{"compound": "Al1 Pd7", "space_group": "Fm-3m", "method": "r2SCAN", "net magnetic moment [μB per formula unit]": 0.00}
{"compound": "Ba3 O12 Sr1 Ti4", "space_group": "I4mm", "method": "r2SCANh", "net magnetic moment [μB per formula unit]": 0.00}
{"compound": "F7 Mn2", "space_group": "P-1", "method": "r2SCAN+U+rVV10", "net magnetic moment [μB per formula unit]": 0.00}
{"compound": "Ruddlesden-Popper BaLa2Fe2O7", "method": "r2SCAN", "net magnetic moment [μB per formula unit]": 0.00}
{"compound": "Sm2Pt2O7", "space_group": "Fd-3m", "method": "r2SCAN", "remark": "4f moments left out", "net magnetic moment [μB per formula unit]": 0.00}
{"compound": "PCl5", "space_group": "I4/m", "method": "r2SCAN+D4", "net magnetic moment [μB per formula unit]": 0.00}
{"compound": "ErAgTe2", "space_group": "P-421m", "method": "mBEEF", "remark": "doubtful: the run may have ended in a false, metastable or unconverged electronic or spin state; other calculations of this phase find no net moment", "net magnetic moment [μB per formula unit]": 2.92}
{"compound": "MgSnSeBr2", "space_group": "Cmcm", "method": "r2SCAN+rVV10", "net magnetic moment [μB per formula unit]": 0.00}